First-principles data

TmFe4Al8 (I4/mmm) was studied in r²SCAN, where its shear modulus equals 90.5 GPa, its Young's modulus equals 217 GPa, its Poisson ratio equals 0.20, its density equals 5.38 g/cm³, its hydrostatic bulk modulus equals 121 GPa and its universal anisotropy index equals 0.28. orthorhombic AsHgLi (Fddd) was studied in r²SCAN, where its nearest neighbours (Hg–As) equals 2.50 Å and its nearest neighbours (Li–As) equals 2.71 Å. monoclinic O2Pb2SrTe (P2_1/m) was studied in r2SCAN+rVV10, where its energy above hull equals 0.0 meV/atom, its cohesive energy equals 4.34 eV/atom, its density equals 7.48 g/cm³ and its formation energy with spin-orbit coupling equals -1.548 eV/atom. The (100) facet of tetragonal Mo4Zr (I4/m) (thickness t = 3.6 Å) was studied in MACE-MPA-0 (machine-learned potential), where its surface energy equals 2.39 J/m². Within MS-B86bl, rhombohedral As2In4NP (R3m) is found to have a volume of 24.9 Å³ per atom. Within LDA, monoclinic zirconium(IV) bromide (P2/c) is found to have a volume of 27.9 Å³ per atom. Within r²SCAN, rhombohedral Bi2Pd2SrTi (R3m) is found to have a calculated band gap of 0.00 eV. Within the RPA on formation and cohesion (on r2SCAN's orbitals), wurtz-stannite Cu2MgS4Si is found to have a cohesive energy by the RPA of 3.80 eV per atom and a formation energy by the RPA of -0.889 eV per atom. MAX-phase Zr2InN(0001) on a trigonal PtS2(0001) substrate was studied in r2SCAN+rVV10, where its shortest distance across equals 2.50 Å and its interface dipole equals -0.94 eV. Within HSE06, the (100) facet of tetragonal CoRhSi2Sr (I-4m2) (thickness t = 4.0 Å) (remark: doubtful: it includes the strain energy of another functional's geometry) is found to have a surface energy of 1.65 J/m². Within r2SCAN with HSE06 band edges, a Mg dopant on a La site (Mg_La) in tetragonal Cu2La2O2STe (P4mm) (Wyckoff position 1b at (0.5, 0.5, 0.27)) is found to have a transition level above valence band (0/-1) of 0.03 eV and a transition level below conduction band (0/-1) of 2.27 eV. Within r²SCAN, tetragonal AcNpO8Pa2 (I-4m2) is found to have a net moment of 0.00 μB per atom.